Compound, Symmetry, Theory, Remark, Result
tetragonal Ga₈NiMg₂, P4/mmm, r2SCAN, -, conventional cell volume 184.5 Å³; number of atoms in the cell 11
orthorhombic Ga₆AgMg, Cmmm, r2SCAN, -, conventional cell volume 290.9 Å³; number of formula units Z 2
orthorhombic Bi₃ZnMg₂Cs₃, Pmmn, r2SCAN+rVV10, -, conventional cell volume (18 atoms) 655.4 Å³
Ag4Te5Se3, P-3m1, r2SCAN+rVV10, -, conventional cell volume 291.5 Å³; number of formula units Z 1
monoclinic ZrSrP₂O₈, C2/m, SevenNet-l3i5 (machine-learned potential), -, conventional cell volume (Z = 2) 350.4 Å³
cubic Ni₂SiO₄, Fd-3m, r2SCAN+U+rVV10, -, conventional cell volume (56 atoms) 519.1 Å³
tetragonal Bi₂GeS, I-42d, LDA, doubtful: it relaxed to a cell whose proportions differ from the given one's by over 8%, conventional cell volume 508.6 Å³; number of atoms in the cell 16
rhombohedral HoTlS₂, R-3m, r2SCAN+rVV10, -, "conventional cell volume (hexagonal axes, 12 atoms) 305.2 Å³"